{"formula": "K2Gd2Sb2Se9", "sg": "C2/m", "xc": "r2SCAN+rVV10", "energy above hull [meV/atom]": 0.0, "cohesive energy [eV/atom]": 3.89, "density [g/cm³]": 5.36, "formation energy with spin-orbit coupling [eV/atom]": -1.196}
{"formula": "quadruple perovskite PrCu3Mn4O12", "sg": "Im-3", "xc": "r2SCAN+U", "mean Bader basin volume (Pr) [Å³]": 14.3, "mean Bader basin volume (Cu) [Å³]": 9.4, "mean Bader basin volume (Mn) [Å³]": 6.8, "mean Bader basin volume (O) [Å³]": 10.5}
{"formula": "PtSi3P2", "sg": "P1", "case": "platinum-site vacancy (V_Pt), Wyckoff position 1a (0, 0, 0)", "xc": "r2SCAN with HSE06 band edges", "transition level above valence band (0/-1) [eV]": 0.57, "transition level below conduction band (0/-1) [eV]": 0.45, "transition level above valence band (-1/-2) [eV]": 1.01, "transition level below conduction band (-1/-2) [eV]": 0.01}
{"formula": "TaPd6Au5", "sg": "Cmmm", "xc": "r2SCAN", "mean Bader basin volume (Ta) [Å³]": 12.6, "mean Bader basin volume (Pd) [Å³]": 15.4, "mean Bader basin volume (Au) [Å³]": 17.6}
{"formula": "Li2PbPuBr8", "sg": "P-1", "xc": "r2SCAN+U", "magnetic moment [μB per atom]": 0.3}
{"formula": "Ac6MnSi2S14", "sg": "P3", "xc": "r2SCAN+rVV10 shifted to the HSE06 gap", "refractive index at long wavelengths": 2.35, "electronic permittivity": 5.52, "refractive index at 589 nm": 2.45, "birefringence at long wavelengths": 0.009, "birefringence at 589 nm": 0.014, "Abbe number": 18}
{"formula": "Sc3TeS", "sg": "P21/m", "xc": "r2SCAN", "states at the Fermi level [per eV per atom]": 0.65}
{"formula": "Mn3PtSi4", "sg": "R3", "case": "double counting: fixed, bands: r2scan, kelvin: 600", "xc": "r2SCAN+DMFT at 600 K with a fixed double counting, paramagnetic", "paramagnet's gap by DMFT [eV]": 0.0, "paramagnet's largest lasting local moment along one axis by DMFT [μB]": 0.48, "largest instantaneous local moment along one axis by DMFT [μB]": 1.86}
{"formula": "Ti2In5", "sg": "P4/mbm", "xc": "r2SCAN", "resistivity times mean free path along worst axis [×10⁻¹⁶ Ω m²]": 49.6}
{"formula": "C11H6N2O", "sg": "P21/c", "xc": "r2SCAN+rVV10", "energy above hull [meV/atom]": 441, "cohesive energy [eV/atom]": 5.40, "density [g/cm³]": 1.39}
{"formula": "CuWO3F2", "sg": "P21/m", "case": "at 300 K", "xc": "r2SCAN", "frequency below which heat is carried (50%) [cm-1]": 65, "frequency below which heat is carried (90%) [cm-1]": 345}
{"formula": "(NH4)4P2O7", "sg": "C2/c", "expt.": "density = 1.61 g/cm³", "xc": "r2SCAN+rVV10", "shear modulus [GPa]": 9.9, "Young's modulus [GPa]": 27.6, "Poisson ratio": 0.39, "density [g/cm³]": 1.65, "hydrostatic bulk modulus [GPa]": 41.4, "universal anisotropy index": 0.88}